{"formula": "GeSi2O6", "sg": "C222", "xc": "PBE", "unit-cell volume [Å³]": 268.1, "number of atoms in the cell": 18}
{"formula": "CaZrIr2Al", "sg": "I-4m2", "xc": "WC", "unit-cell volume [Å³]": 199.4, "number of formula units Z": 2}
{"formula": "TaW7H", "sg": "Pmm2", "xc": "r2SCAN", "unit-cell volume (9 atoms) [Å³]": 131.7}
{"formula": "LuSnF7", "sg": "P21/c", "xc": "r2SCAN", "unit-cell volume [Å³]": 506.2, "number of atoms in the cell": 36, "volume per atom [Å³]": 14.06}